Q: What does r²SCAN give for Ca2CdSbP (No. 36)?
A: The shear modulus is 31 GPa and the Young's modulus is 76 GPa.

Q: What does r²SCAN give for Ta2NbWB4 (tantalum niobium tungsten boride) (No. 38)?
A: The shear modulus is 222 GPa, the Young's modulus is 536 GPa, the Poisson ratio is 0.21, the density is 12.8 g/cm³, the hydrostatic bulk modulus is 308 GPa and the universal anisotropy index is 0.11.

Q: What does r²SCAN give for Ba2TaN3 (barium tantalum nitride) (No. 63)?
A: The shear modulus is 29.0 GPa, the Young's modulus is 77.5 GPa, the Poisson ratio is 0.33, the density is 6.52 g/cm³, the hydrostatic bulk modulus is 77.9 GPa and the universal anisotropy index is 1.0.

Q: What does r²SCAN give for Sr2AgIn8 (P4/mmm)?
A: The shear modulus is 20.9 GPa, the Young's modulus is 53.5 GPa, the Poisson ratio is 0.28, the density is 6.73 g/cm³, the hydrostatic bulk modulus is 40.9 GPa and the universal anisotropy index is 0.11.

Q: What does r²SCAN give for Zr2BS MAX phase?
A: The shear modulus is 108 GPa, the Young's modulus is 260 GPa, the Poisson ratio is 0.21, the density is 5.65 g/cm³, the hydrostatic bulk modulus is 148 GPa and the universal anisotropy index is 0.04.

Q: What does r²SCAN+rVV10 give for HoRuGa3 intermetallic (No. 221)?
A: The shear modulus is 69 GPa and the Young's modulus is 176 GPa.

Q: What does r²SCAN give for Ni2MnTe3 (nickel manganese telluride) (No. 194)?
A: The shear modulus is 29 GPa and the Young's modulus is 76 GPa.

Task: estimate the r²SCAN result for CaRhIrO6 (calcium rhodium iridium oxide) (No. 163).
Answer: shear modulus 47.8 GPa, Young's modulus 125 GPa, Poisson ratio 0.31, density 6.24 g/cm³, hydrostatic bulk modulus 97.3 GPa and universal anisotropy index 0.72